First-principles data

N5TiVZn3 (#4) by r2SCAN -> formation energy from the elements -0.8 eV per atom
F8SiSr2 (#12), +2% uniaxial strain along [001] by HSE06 -> lowest q = 0 optical phonon frequency ν_opt (minus sign if imaginary) 80.21 cm^-1
Br6Cs2HgPu (#59) by r2SCAN+U -> absolute value of the spin moment μS at the Pu site (SOC included) 3.89 Bohr magnetons
a-Si0.6Ta0.4O1.89N0.21 gate dielectric on GaN by r2SCAN (remark: a learned potential made the glass) -> mass density of the insulator 4.158 g/cm³, optical dielectric constant of the insulator 2.852
NZn2 (#136), on the lattice of Co2N by PBEsol -> electronic density of states near the Fermi level (within about 0.2 eV) 0.410 states/eV per atom
SrMg2P2O8 (R3m) by HSE06 -> V/N 11 Å^3/atom
Tl2AgScCl6 (I4/m) by r2SCAN+rVV10 -> dNN(Sc–Cl) 2.47 Å, dNN(Ag–Cl) 2.65 Å, dNN(Tl–Cl) 3.24 Å
Al4Mg8Sr (#139) by r2SCAN (remark: metallic, and in good metals electrons carry most of the heat) -> B/G ratio 1.55, longitudinal sound velocity vL 6.24 km/s, shear wave velocity 3.68 km/s, average elastic wave velocity vm 4.07 km/s, TD 433 K, κ_min 0.96 W m-1 K-1
Al3Co2Sr (#63) by r2SCAN -> dNN(Co–Al) 2.45 Å, dNN(Sr–Al) 3.25 Å
SrNi2Si (Pmmn), (100) surface, 7.9 Å film by r2SCAN+rVV10 -> work function φ 3.4 eV
Ca4Pd2AgAu (R-3m) by r2SCAN -> computed SOC-corrected band gap 0.00 eV
ordered Cs0.25Rb0.75Au (#166) by r2SCAN -> formation energy from the elements -0.3 eV per atom
BiPS4 (#14) by r2SCAN+rVV10 -> energy above the convex hull 0.0 meV atom⁻¹, cohesive energy (E_coh) 3.45 eV per atom, mass per unit volume 4.10 g/cm³, ΔHf (incl. SOC) -0.325 eV per atom [measured: BiPS4 (Ibca): density 4.18 g/cm³ (single crystal, directly measured density)]
BiIn2TaO8 (Cmmm) by r2SCAN -> square root of the per-axis mean-square displacement (MSD) of Bi at 298 K 0.067 Å, square root of the per-axis mean-square displacement (MSD) of In at 298 K 0.066 Å, square root of the per-axis mean-square displacement (MSD) of Ta at 298 K 0.073 Å, square root of the per-axis mean-square displacement (MSD) of O at 298 K 0.084 Å
In2Ru (#70) by r2SCAN+rVV10 -> V/N 18 Å^3/atom
PdSe (R3m) by r2SCAN -> incompressibility 102 GPa
DyGeNi (#62) by r2SCAN -> Vzz at the Ni nucleus 3.09 ×10²¹ V/m², Ni-site field-gradient asymmetry parameter 0.80, absolute value of the nuclear quadrupole coupling constant of nickel 12.1 MHz, highest Ni NQR frequency 6.67 MHz, Vzz at the Ge nucleus 6.52 ×10²¹ V/m², Ge-site field-gradient asymmetry parameter 0.26
AgAs2BaLi (#119) by r2SCAN -> ħω_p 1.29 eV, root mean square (RMS) electron velocity on the Fermi surface 3.64 ×10⁵ m/s, ρ0 × λ 115 ×10⁻¹⁶ Ω m², ħω_p,min 1.22 eV, ħω_p (max) 1.41 eV, ρ × λ (best axis) 91.1 ×10⁻¹⁶ Ω m²
AlLiSi2Sr2 (#72) by r2SCAN -> absolute value of the nuclear quadrupole coupling constant of strontium 17.7 MHz, highest Sr NQR frequency 2.71 MHz, Vzz at the Al nucleus 0.79 ×10²¹ V/m², Al-site field-gradient asymmetry parameter 0.70, absolute value of the nuclear quadrupole coupling constant of aluminum 2.79 MHz, highest Al NQR frequency 0.777 MHz
BrOPr (#129) by r2SCAN shifted to the HSE06 gap -> no(589 nm) 2.10, RI at 589 nm (along c) 2.04
Cu3Ir4O12 (#204) by r2SCAN+U -> formation energy from the elements -0.9 eV per atom
Nb4Mo5 (I4/mmm) by PET-MAD-S 1.6 (machine-learned potential) -> V/N 17 Å^3/atom
Na8Sb2Po (Immm) by r2SCAN+rVV10 -> mean Na Bader volume 11.3 Å³, mean Sb Bader volume 72.1 Å³, mean Po Bader volume 72.6 Å³
MgSO4 (Pnma), electrons by r2SCAN + SOC -> thermopower at 900 K for a doping level of 1e+18 cm⁻³ -550 μV/K, thermopower at 900 K for a doping level of 1e+19 cm⁻³ -353 μV/K, thermopower at 900 K for a doping level of 1e+20 cm⁻³ -169 μV/K